First-principles data

1. Ti2GaB3 (space group Imm2): r2SCAN+D3(BJ) unit cell volume (Z = 2) 122.8 Å³